Calculated properties

We ran r2SCAN meta-GGA on La$_{3}$Rh$_{2}$B$_{2}$N$_{3}$ in I4/mmm and found that its lanthanum 5d density of states at the Fermi energy per eV per lanthanum atom is 0.28, its lanthanum 4f density of states at the Fermi energy per eV per lanthanum atom is 0.037, its rhodium 4d density of states at the Fermi energy per eV per rhodium atom is 0.19, its boron 2p density of states at the Fermi energy per eV per boron atom is 0.19 and its nitrogen 2p density of states at the Fermi energy per eV per nitrogen atom is 0.049.